* forsterite (magnesium orthosilicate) (No. 62): Boltzmann equation in r²SCAN off-diagonal fraction κ_OD/κ_L at 300 K (BTE, r2SCAN) 5.00 %, lattice thermal conductivity anisotropy ratio κ_max/κ_min at 300 K (BTE, r2SCAN) 2.14, lattice thermal conductivity along the least conductive direction at 300 K (r2SCAN) 6.54 W/(m K), average phonon broadening relative to mode frequency at 300 K from the BTE with the r2SCAN functional 1.20 %, directionally averaged lattice thermal conductivity κ_L at 300 K from the r2SCAN phonon BTE 10.86 W/(m K); vs observed: thermal conductivity = 5.06 W/(m K) (forsterite)
* Hf3SiO8 (P-43m): Boltzmann equation in r²SCAN off-diagonal fraction κ_OD/κ_L at 300 K (BTE, r2SCAN) 6.33 %, lattice thermal conductivity anisotropy ratio κ_max/κ_min at 300 K (BTE, r2SCAN) 1.00, lattice thermal conductivity along the least conductive direction at 300 K (r2SCAN) 6.40 W/(m K), average phonon broadening relative to mode frequency at 300 K from the BTE with the r2SCAN functional 1.92 %, directionally averaged lattice thermal conductivity κ_L at 300 K from the r2SCAN phonon BTE 6.40 W/(m K)
* Ga5As3Se3 (Pmm2): Boltzmann equation in r²SCAN+rVV10 off-diagonal fraction κ_OD/κ_L at 300 K (BTE, r2SCAN) 0.96 %, lattice thermal conductivity anisotropy ratio κ_max/κ_min at 300 K (BTE, r2SCAN) 2.32, lattice thermal conductivity along the least conductive direction at 300 K (BTE, r2SCAN) 6.37 W/(m K), average phonon broadening relative to mode frequency at 300 K from the BTE with the r2SCAN functional 0.73 %, r²SCAN+rVV10 κ_l,avg at T = 300 K 10.0 W/(m K)
* MgMnTeO₆ (No. 149): Boltzmann equation in r²SCAN off-diagonal fraction κ_OD/κ_L at 300 K (BTE, r2SCAN) 1.54 %, average phonon broadening relative to mode frequency at 300 K from the BTE with the r2SCAN functional 1.01 %
* BiInTe (No. 62): Boltzmann equation in r²SCAN+rVV10 off-diagonal fraction κ_OD/κ_L at 300 K (BTE, r2SCAN) 2.00 %, lattice thermal conductivity anisotropy ratio κ_max/κ_min at 300 K (BTE, r2SCAN) 3.66, lattice thermal conductivity along the least conductive direction at 300 K (BTE, r2SCAN) 1.15 W/(m K), average phonon broadening relative to mode frequency at 300 K from the BTE with the r2SCAN functional 1.00 %, directionally averaged lattice thermal conductivity κ_L at 300 K from the r2SCAN phonon BTE 2.40 W/(m K)
* Cu₂ZnSiTeS₃ (No. 8): Boltzmann equation in r²SCAN off-diagonal fraction κ_OD/κ_L at 300 K (BTE, r2SCAN) 1.70 %, r2SCAN anisotropy ratio (max/min) of the lattice thermal conductivity κ_L at 300 K 1.27, lattice thermal conductivity along the least conductive direction at 300 K (r2SCAN) 5.12 W/(m K), mode-averaged phonon linewidth normalized by frequency at 300 K with the r2SCAN meta-GGA 2.9 %, directionally averaged lattice thermal conductivity κ_L at 300 K from the r2SCAN phonon BTE 5.65 W/(m K)